DFT results

Q: What does PET-MAD-S 1.6+D3(BJ) (machine-learned potential) give for HfSSe (No. 10)?
A: The unit cell volume (Z = 2) is 143.4 Å³ and the volume per atom is 23.90 Å³.